When the zinc uranium oxide ZnUO4 [Cmmm] is calculated with r2SCAN, the principal component of the electric field gradient at the zinc site is -9.29 ×10²¹ V/m², the EFG asymmetry parameter η at the Zn site is 0.41, the abs(CQ) for Zn is 27.4 MHz, the highest nuclear quadrupole resonance frequency of zinc is 7.97 MHz, the principal component of the electric field gradient at the uranium site is -78.1 ×10²¹ V/m² and the EFG asymmetry parameter η at the U site is 0.35. We ran r²SCAN+rVV10 on Ag2AlSnSe4 [I-4] and found that its principal component of the electric field gradient at the aluminum site is 0.26 ×10²¹ V/m², its EFG asymmetry parameter η at the Al site is 0.00, its abs(CQ) for Al is 0.928 MHz, its highest nuclear quadrupole resonance frequency of aluminum is 0.278 MHz, its principal component of the electric field gradient at the tin site is -1.98 ×10²¹ V/m² and its EFG asymmetry parameter η at the Sn site is 0.00. When the sodium platinum fluoride NaPtF6 [R-3] is calculated with r2SCAN, the principal component of the electric field gradient at the sodium site is -0.21 ×10²¹ V/m², the EFG asymmetry parameter η at the Na site is 0.00, the abs(CQ) for Na is 0.527 MHz, the highest nuclear quadrupole resonance frequency of sodium is 0.263 MHz, the principal component of the electric field gradient at the fluorine site is 21.9 ×10²¹ V/m² and the EFG asymmetry parameter η at the F site is 0.28. We ran r²SCAN+rVV10 on NbH10C4OS2Cl3 [P1] and found that its principal component of the electric field gradient at the niobium site is -9.27 ×10²¹ V/m², its EFG asymmetry parameter η at the Nb site is 0.53, its abs(CQ) for Nb is 71.7 MHz, its highest nuclear quadrupole resonance frequency of niobium is 11.7 MHz, its principal component of the electric field gradient at the oxygen site is -5.14 ×10²¹ V/m² and its EFG asymmetry parameter η at the O site is 0.31. When the cobalt titanium sulfide CoTi3S6 [P-31c] is calculated with r2SCAN, the principal component of the electric field gradient at the cobalt site is 2.06 ×10²¹ V/m², the EFG asymmetry parameter η at the Co site is 0.15, the abs(CQ) for Co is 20.9 MHz, the highest nuclear quadrupole resonance frequency of cobalt is 4.48 MHz, the principal component of the electric field gradient at the sulfur site is 2.89 ×10²¹ V/m² and the EFG asymmetry parameter η at the S site is 0.22. When Ba5OS4 [I4] is calculated with r²SCAN+rVV10, the principal component of the electric field gradient at the oxygen site is -0.44 ×10²¹ V/m², the EFG asymmetry parameter η at the O site is 0.00, the abs(CQ) for O is 0.270 MHz, the highest nuclear quadrupole resonance frequency of oxygen is 0.081 MHz, the principal component of the electric field gradient at the sulfur site is -1.15 ×10²¹ V/m² and the EFG asymmetry parameter η at the S site is 0.33. We ran r²SCAN+U on Sr2FeO4 [P21/c] and found that its principal component of the electric field gradient at the iron site is 2.85 ×10²¹ V/m² and its EFG asymmetry parameter η at the Fe site is 0.15. When Cs3Tl3PbBr8 [R-3m] is calculated with r²SCAN+rVV10, the principal component of the electric field gradient at the cesium site is -6.70 ×10²¹ V/m², the EFG asymmetry parameter η at the Cs site is 0.15, the abs(CQ) for Cs is 0.556 MHz, the highest nuclear quadrupole resonance frequency of cesium is 0.119 MHz, the principal component of the electric field gradient at the thallium site is 4.22 ×10²¹ V/m² and the EFG asymmetry parameter η at the Tl site is 0.25.